Calculated properties

TiNiCoAl (F-43m, no. 216) by PET-OMat-S (machine-learned potential) → lowest optical phonon frequency at Γ (imaginary shown as negative) 156.2 cm⁻¹
Sr3In2O5F2 (I4/mmm), (101) surface by r²SCAN (remark: perhaps lowered by a distortion) → surface energy γ 0.80 J/m²
Mg4Mn9O13 (R3m, no. 160) by r2SCAN+U → energy separation to the next valence band of the same spin 0.01 eV
Fr2KScCl6 (Fm-3m) by r2SCAN+rVV10 → VB1–VB2 splitting 0.00 eV
diopside-type CaMgGe2O6 by r²SCAN → dω/dP of the highest-frequency phonon 4.2 cm-1/GPa, Grüneisen parameter of the highest-frequency mode 0.51, γ_min for phonon modes with ω ≥ 50 cm-1 0.1, bulk modulus of elasticity 103 GPa
ScUF6 (Fm-3m, no. 225) by HSE06 → largest sphere-integrated U moment magnitude 2.50 μB
HoScS3 (Pnma), at 300 K by r²SCAN → force from third-order IFCs as % of that from second-order IFCs at classical thermal displacements 16, percentage share of four-phonon interactions in the scattering of heat-conducting phonons 17, percentage of lattice thermal conductivity from wave-like tunnelling 15
CoPd4 (I4/mmm) by r²SCAN → ρ_calc 11.3 g/cm3